According to r2SCAN meta-GGA, Sr3RhCu (space group P2_1/m, No. 11) has a plasma frequency of 2.74 eV, a rms Fermi velocity of 4.93 ×10⁵ m/s, a resistivity times mean free path of 33.8 ×10⁻¹⁶ Ω m², a lowest plasma frequency of 2.13 eV, a highest plasma frequency of 3.41 eV and a resistivity times mean free path along best axis of 23.4 ×10⁻¹⁶ Ω m².